Calculated properties

CdHg5S2Se4 (P1), -0.5% biaxial strain in the (001) plane by PET-MAD-S 1.6 (machine-learned potential) => elastic strain energy 0.243 meV atom⁻¹, direction-averaged in-plane stress σip (positive for tension) -0.307 GPa
orthorhombic tridymite (silica) (C2221), sheared by +1.8% between the [001] and [100] axes by non-SCC DFTB (tight binding) => elastic strain energy 0.385 meV atom⁻¹, stress in shear 0.490 GPa
NaKInGaF6 (F-43m), sheared by +4.5% between the [001] and [110] axes by DFT-PBEsol => elastic strain energy 1.128 meV atom⁻¹, stress in shear 0.603 GPa
Zn2CdHgS3Se (Amm2), ε_biax = +2.25% in the (100) plane by Stillinger-Weber (force field) => elastic strain energy 8.666 meV atom⁻¹, direction-averaged in-plane stress σip (positive for tension) 2.630 GPa